First-principles data

crystal	space group	functional	result
tetragonal HfSc2As3	I4/mmm	r²SCAN	elastic stiffness constant C11 194 GPa; elastic stiffness constant C12 88.6 GPa; elastic stiffness constant C13 35.3 GPa; elastic stiffness constant C33 247 GPa; elastic stiffness constant C44 54.5 GPa; elastic stiffness constant C66 104 GPa
triclinic ZrHf3O8	P1	r²SCAN	elastic stiffness constant C11 410 GPa; elastic stiffness constant C12 132 GPa; elastic stiffness constant C13 146 GPa; elastic stiffness constant C22 402 GPa; elastic stiffness constant C23 110 GPa; elastic stiffness constant C33 380 GPa
orthorhombic In3Sr7O2	Cmmm	r²SCAN	elastic stiffness constant C11 66.9 GPa; elastic stiffness constant C12 25.2 GPa; elastic stiffness constant C13 30.8 GPa; elastic stiffness constant C22 65.0 GPa; elastic stiffness constant C23 25.0 GPa; elastic stiffness constant C33 67.9 GPa
triclinic C7H11NO5	P-1	r²SCAN+rVV10	elastic stiffness constant C11 28.0 GPa; elastic stiffness constant C12 13.6 GPa; elastic stiffness constant C13 14.4 GPa; elastic stiffness constant C22 25.3 GPa; elastic stiffness constant C23 16.7 GPa; elastic stiffness constant C33 41.8 GPa